Calculated properties

According to r2SCAN meta-GGA, rhombohedral intermetallic Sc4IrAu2Zn in R-3m has a density of states at the Fermi level of 0.60 per eV per atom.

At the r2SCAN meta-GGA level, orthorhombic intermetallic VGa2 in Fddd shows a density of states within about 0.4 eV of the Fermi energy of 0.664 states/eV per atom.

According to r2SCAN meta-GGA, monoclinic intermetallic ZrPt2Cu2 in C2/m has a Zr 4d PDOS per atom integrated over occupied states of 3.1, a normalized first moment of the occupied Zr 4d projected density of states about EF of -3.10 eV, a Pt 5d PDOS per atom integrated over occupied states of 9.0, a normalized first moment of the occupied Pt 5d projected density of states about EF of -3.50 eV, a Cu 3d PDOS per atom integrated over occupied states of 9.7 and a normalized first moment of the occupied Cu 3d projected density of states about EF of -2.81 eV.

According to r2SCAN meta-GGA, hexagonal intermetallic Zr10Ga3Bi3 in P-62m has an atomic volume of 22.0 Å3/atom.

According to r2SCAN meta-GGA, trigonal ordered Ba0.5Sr0.5V2N4 in P-31m has a bulk modulus of 95 GPa.

According to r2SCAN meta-GGA, orthorhombic intermetallic MnAg2Zn4 in Cmmm has a mean net atomic charge of Mn from Bader analysis of 0.43 e, a mean net atomic charge of Ag from Bader analysis of -0.11 e and a mean net atomic charge of Zn from Bader analysis of -0.05 e.

At the r2SCAN meta-GGA level, Be2C in Fm-3m shows a frequency of the most intense IR-active phonon of 642 cm^-1, an intensity of the strongest infrared line of 3922 km/mol, a sum of infrared (IR) band intensities of 3922 km/mol and an ωLO,max of 954 cm^-1.

According to r2SCAN meta-GGA, monoclinic rubidium gold oxide (Rb6Au2O) in P2_1/c has a formation enthalpy of -0.50 eV atom⁻¹.

According to r2SCAN meta-GGA, rhombohedral intermetallic Ca3Pd7Zn2 in R-3m has a Pd 4d PDOS per atom integrated over occupied states of 9.5, a normalized first moment of the occupied Pd 4d projected density of states about EF of -2.82 eV, a Zn 3d PDOS per atom integrated over occupied states of 10 and a normalized first moment of the occupied Zn 3d projected density of states about EF of -7.34 eV.

At the r2SCAN meta-GGA level, the (100) surface of keatite (SiO2) in P43212 (ending in O over Si and O) shows a surface formation energy of 2.13 J m⁻². Experiment gives SiO2 (phase not stated) a mean surface energy of 0.307 J/m² (silica).

According to r2SCAN meta-GGA, trigonal Pa2CmO6 in P-3m1 has a Pa 6d PDOS at EF (states/eV/Pa atom) of 0.045, a Pa 5f PDOS at EF (states/eV/Pa atom) of 1.30, a N_6d(EF) of curium in states/(eV·Cm atom) of 0.027, a N_5f(EF) of curium in states/(eV·Cm atom) of 0.019 and an O 2p PDOS at EF (states/eV/O atom) of 0.016.

According to HSE06 hybrid DFT, the O 1s core level of Gd2TiO5 in Pnma has a core-level binding energy referenced to the VBM of 526.25 eV.

At the r2SCAN meta-GGA level, Ca2IrCdN in P4/mmm shows an imaginary part of the interband dielectric function at 0.5 eV of 47, an imaginary part of the interband dielectric function at 0.75 eV of 46, an imaginary part of the interband dielectric function at 1 eV of 25, an imaginary part of the interband dielectric function at 1.25 eV of 23, an imaginary part of the interband dielectric function at 1.5 eV of 21 and an imaginary part of the interband dielectric function at 2 eV of 11.

At the rev-vdW-DF2 level, orthorhombic N3Cl in Cmc2_1 (remark: doubtful) shows a hole effective mass (harmonic mean over directions) of 6.143 mₑ.

At the MEAM (force field) level, rhombohedral intermetallic CoPd5 in R32 shows an atomic volume of 14.0 Å3/atom.

At the rVV10 level, CS2 in Cmce (at 1.5 GPa) shows a calculated minimum direct band gap of 2.359 eV.